r2SCAN predicts that Ti$_{2}$AlN (#63) (ISPIN = 1) has a mass per unit volume of 4.42 g/cm^3, an atomization energy per atom of 5.64 eV atom⁻¹ and a density of states at the Fermi level of 0.617 per eV per atom. Experiment gives Ti2AlN (hexagonal H phase, P63/mmc) a density of 4.31 g/cm³ (298 K, calculated from lattice parameters).